Simulation summary

compound; symmetry; theory; result
Cu₂CdGeSeS₃(112̄) slab; Cm, #8; r2SCAN meta-GGA; γ_surf 0.51 J/m^2
Cs3Ag2CaBr9; P-3m1; r2SCAN+rVV10; "ε2^inter(3 eV) 0.05; ε2^inter(5 eV) 0.55"